Calculated properties

MnSbS₃ (space group R-3, #148) | rVV10 | total spin moment: 0.00 μB/formula unit
CaBi₂V₂O₉ (space group Aea2, #41) | r2SCAN | total spin moment: 0.00 μB/formula unit